Calculated properties

Task: estimate the GGA-PBEsol result for PbAl2HfSe6 (space group R-3).
Answer: ΔHf -0.87 eV per atom

Task: estimate the GGA-PBEsol result for Ag7Ge (space group Fm-3m).
Answer: ΔHf 0.03 eV per atom

Q: What does r²SCAN give for Na2SnGeO4 (space group Pmn2_1)?
A: The ΔHf is -1.77 eV per atom.

Q: What does r²SCAN give for La2Pd12As7 (space group P-3)?
A: The ΔHf is -0.69 eV per atom.

Q: What does MACE-MPA-0 (machine-learned potential) give for ordered SrAl0.5In1.5 (space group Cm)?
A: The ΔHf is -0.41 eV per atom.

Q: What does PET-MAD-S 1.6 (machine-learned potential) give for Pt5Zn4Ga (space group P4/mmm)?
A: The ΔHf is -0.64 eV per atom.

Q: What does r²SCAN give for Ag3Ti3S8 (space group R-3m)?
A: The ΔHf is -0.97 eV per atom.

Task: estimate the GGA-PBEsol result for KCdSbBrCl5 (space group P1).
Answer: ΔHf -1.23 eV per atom

Q: What does r²SCAN give for Bi11Sc12SbO36 (space group P1)?
A: The ΔHf is -2.55 eV per atom.

Q: What does PET-OMat-S (machine-learned potential) give for Sc2AlN3 (space group Cmcm)?
A: The ΔHf is -1.63 eV per atom.

Q: What does rev-vdW-DF2 give for SbSe2 (space group P-3m1)?
A: The ΔHf is -0.16 eV per atom.

Q: What does r²SCAN give for Ti2RhIr5 (space group Pbam)?
A: The ΔHf is -0.77 eV per atom.

Q: What does RPA@r2SCAN give for RhPb2 (space group Fm-3m)?
A: The ΔHf is -0.06 eV per atom.

Task: estimate the HSE result for YCoOsGe2 (space group I-4m2) (remark: doubtful: it includes the strain energy of another functional's geometry).
Answer: ΔHf -0.49 eV per atom

Q: What does GGA-PBEsol give for IrNiSi4 (space group P4/mmm)?
A: The ΔHf is -0.53 eV per atom.

Q: What does r2SCAN+U give for Li4CeCu3F12 (space group Im-3)?
A: The ΔHf is -2.83 eV per atom.